compound	symmetry	system	method	remark	result
ordered Cd<sub>0.75</sub>Zn<sub>0.25</sub>O	P-43m, #215	-1% (110) biaxial strain	WC	-	volume 14.9 Å³/atom
Bi<sub>2</sub>SeS<sub>2</sub>	Pnma, #62	-	r2SCAN+D4	-	density 6.92 g/cm³; energy above competing phases 13 meV/atom
ScPdP	F-43m, #216	using the ScPdAs cell parameters	r2SCAN0	-	theoretical band gap 1.58 eV
La5CoGa	C2/c	-	r²SCAN	-	states at the Fermi level 0.83 per eV per atom
Cmcm ZrSi2(021) on R-3m CaCN2(01-12)	-	-	r2SCAN+rVV10	-	shortest distance across 1.90 Å; interface dipole 1.70 eV
Y<sub>2</sub>InN	P6<sub>3</sub>/mmc, #194	-	r²SCAN	-	formation energy -1.20 eV/atom
GaB3N2P2	-	sheet	N12-SX	doubtful	electron affinity 3.07 eV
Cu3TaNbO8	P1	-	r2SCAN shifted to the HSE06 gap	-	refractive index at 589 nm (at 32° from c) 2.06; refractive index at 589 nm (at 50° from a) 2.26; refractive index at 589 nm (at 17° from b) 2.29
MgAl<sub>2</sub>S<sub>4</sub>	R-3m, #166	Al self-interstitial (Al<sub>i</sub>), Δμ at the growth limit of lowest defect ΔH<sub>f</sub>	r2SCAN+rVV10 with HSE06 band edges	further charges may be stable	formation energy with Fermi level at valence band top (charge +3) -2.39 eV; formation energy with Fermi level at valence band top (charge +2) -1.41 eV; formation energy with Fermi level at valence band top (charge +1) -0.27 eV
ordered AgI<sub>0.75</sub>Br<sub>0.25</sub>	I-42m, #121	-	r2SCAN+rVV10	without LO-TO splitting	highest zone-center phonon frequency 133 cm-1
Ba3P6O6N8	P-3	-	r2SCAN shifted to the HSE06 gap	-	refractive index at 589 nm (across c) 1.90; refractive index at 589 nm (along c) 1.89
ordered BaZn<sub>2</sub>In<sub>0.5</sub>Al<sub>1.5</sub>	P-4m2, #115	-	r²SCAN	-	permittivity at 633 nm (ε1) -2.5; permittivity at 633 nm (ε2) 20
GdTa<sub>6</sub>Cl<sub>18</sub>	R-3, #148	-	r2SCAN+rVV10	-	electron mass (in the ab plane) 42 m_e; electron mass (along c) 13 m_e
LiMnGeO<sub>4</sub>	Imma, #74	-	r2SCAN+U	-	volume 10.1 Å³/atom
HfPdGa	P-62c, #190	-	r²SCAN	-	phonon-limited resistivity at 300 K 220.0 μΩ cm
ZnIn<sub>2</sub>SnP<sub>4</sub>	I-42m, #121	-	PBEsol, with the gap widened to HSE06's	-	electronic permittivity with the gap widened to HSE06's 9.7; static permittivity with the gap widened to HSE06's 12.3